Calculated properties

Q: What does PBEsol+DMFT give for CaPtNiGe2 (F222)?
A: The electronic heat capacity coefficient γ is 8.100 mJ/(mol K²).